First-principles data

r2SCAN+rVV10 gives trigonal Rb2La(N3)Te2 in P-3m1, No. 164 a total spin moment of 0.00 μB per formula unit.